When YZnPO (space group R-3m) is calculated with r2SCAN meta-GGA, the Y phonon band center is 172 cm-1, the Zn phonon band center is 147 cm-1, the P phonon band center is 287 cm-1 and the O phonon band center is 386 cm-1.
We ran r²SCAN+U on Mn3Fe2Ge3O12 (space group Ia-3d) and found that its Mn phonon band center is 147 cm-1, its Fe phonon band center is 257 cm-1, its Ge phonon band center is 296 cm-1 and its O phonon band center is 445 cm-1.
We ran r²SCAN+U on SrCaCo(PO4)2 (space group P-1) and found that its Sr phonon band center is 124 cm-1, its Ca phonon band center is 238 cm-1, its Co phonon band center is 197 cm-1, its P phonon band center is 637 cm-1 and its O phonon band center is 496 cm-1.
When Rb2MgTe2 (space group Ibam) is calculated with r²SCAN+rVV10, the Rb phonon band center is 66 cm-1, the Mg phonon band center is 231 cm-1 and the Te phonon band center is 80 cm-1.
We ran r2SCAN meta-GGA on SrCa3Si2 (space group Pmc21) and found that its Sr phonon band center is 98 cm-1, its Ca phonon band center is 156 cm-1 and its Si phonon band center is 201 cm-1.
When Ba3AlS4Cl (space group #62) is calculated with r²SCAN+rVV10, the Ba phonon band center is 84 cm-1, the Al phonon band center is 360 cm-1, the S phonon band center is 213 cm-1 and the Cl phonon band center is 127 cm-1.
We ran r²SCAN+rVV10 on Cd2Sn2Sb3P (space group #5) and found that its arithmetic mean of the phonon frequencies is 134 cm-1, its Debye temperature from the mean phonon frequency is 257 K, its maximum phonon gap is 87 cm-1, its zero-point energy (ZPE) is 24.9 meV/atom and its mass-specific isochoric heat capacity at 298 K is 0.222 J g⁻¹ K⁻¹.
We ran r²SCAN+U on nickel cobalt pyrophosphate (space group #5) and found that its Ni phonon band center is 203 cm-1, its Co phonon band center is 179 cm-1, its P phonon band center is 647 cm-1 and its O phonon band center is 524 cm-1.
We ran r²SCAN+U on Sr3Cr(BO3)3 (space group #148) and found that its Sr phonon band center is 142 cm-1, its Cr phonon band center is 315 cm-1, its B phonon band center is 893 cm-1 and its O phonon band center is 484 cm-1.
When ZnCoCr4O8 (space group #216) is calculated with r²SCAN+U, the Zn phonon band center is 191 cm-1, the Co phonon band center is 216 cm-1, the Cr phonon band center is 325 cm-1 and the O phonon band center is 494 cm-1.
When mackinawite (iron(II) sulfide) is calculated with r²SCAN+rVV10, the Fe phonon band center is 198 cm-1 and the S phonon band center is 263 cm-1.
We ran r2SCAN meta-GGA on Cs2Th(NO3)6 (space group #14) and found that its Cs phonon band center is 53 cm-1, its Th phonon band center is 120 cm-1, its N phonon band center is 936 cm-1 and its O phonon band center is 476 cm-1.
We ran r²SCAN+U on LaMo3(BO3)4 (space group #155) and found that its La phonon band center is 121 cm-1, its Mo phonon band center is 226 cm-1, its B phonon band center is 898 cm-1 and its O phonon band center is 503 cm-1.
When LiHoSe2 (space group #166) is calculated with r2SCAN meta-GGA, the Li phonon band center is 181 cm-1, the Ho phonon band center is 103 cm-1 and the Se phonon band center is 137 cm-1.
We ran r2SCAN meta-GGA on Na2Ca2(CO3)3 (space group #38) and found that its Na phonon band center is 197 cm-1, its Ca phonon band center is 212 cm-1, its C phonon band center is 1013 cm-1 and its O phonon band center is 497 cm-1.
When Li4WO5 (space group #2) is calculated with r2SCAN meta-GGA, the Li phonon band center is 356 cm-1, the W phonon band center is 187 cm-1 and the O phonon band center is 458 cm-1.
We ran r2SCAN meta-GGA on TiFeRhGa (space group #216) and found that its Ti phonon band center is 251 cm-1, its Fe phonon band center is 219 cm-1, its Rh phonon band center is 182 cm-1 and its Ga phonon band center is 192 cm-1.
We ran r2SCAN meta-GGA on Cs3Pb2(CO3)3I (space group #12) and found that its Cs phonon band center is 57 cm-1, its Pb phonon band center is 78 cm-1, its C phonon band center is 985 cm-1, its O phonon band center is 471 cm-1 and its I phonon band center is 48 cm-1.
We ran r²SCAN+rVV10 on Sn3As4 (space group #215) and found that its Sn phonon band center is 130 cm-1 and its As phonon band center is 154 cm-1.
We ran r2SCAN meta-GGA on SrAs2O6 (space group #162) and found that its Sr phonon band center is 134 cm-1, its As phonon band center is 320 cm-1 and its O phonon band center is 505 cm-1.
We ran r²SCAN+rVV10 on Tl2PaI2Cl4 (space group C2/m) and found that its Tl phonon band center is 34 cm-1, its Pa phonon band center is 99 cm-1, its I phonon band center is 65 cm-1 and its Cl phonon band center is 146 cm-1.
When Fr3V2Br9 (space group P63/mmc) is calculated with r²SCAN+U+rVV10, the Fr phonon band center is 43 cm-1, the V phonon band center is 216 cm-1 and the Br phonon band center is 102 cm-1.
When NbO(AsO4) (space group P4/n) is calculated with r2SCAN meta-GGA, the Nb phonon band center is 261 cm-1, the As phonon band center is 339 cm-1 and the O phonon band center is 466 cm-1.
We ran r²SCAN+rVV10 on Au2InSbSe4 (space group #1) and found that its Au phonon band center is 69 cm-1, its In phonon band center is 114 cm-1, its Sb phonon band center is 102 cm-1 and its Se phonon band center is 144 cm-1.
When Sr2CaP2 (space group #36) is calculated with r²SCAN+rVV10, the Sr phonon band center is 103 cm-1, the Ca phonon band center is 201 cm-1 and the P phonon band center is 206 cm-1.
We ran r²SCAN+U on MgNiMn3O8 (space group #166) and found that its Mg phonon band center is 333 cm-1, its Ni phonon band center is 216 cm-1, its Mn phonon band center is 345 cm-1 and its O phonon band center is 488 cm-1.
We ran r²SCAN+rVV10 on Cs2NbI2Br4 (space group #139) and found that its Cs phonon band center is 48 cm-1, its Nb phonon band center is 161 cm-1, its I phonon band center is 78 cm-1 and its Br phonon band center is 96 cm-1.
When x-dicalcium silicate is calculated with r2SCAN meta-GGA, the Ca phonon band center is 225 cm-1, the Si phonon band center is 588 cm-1 and the O phonon band center is 459 cm-1.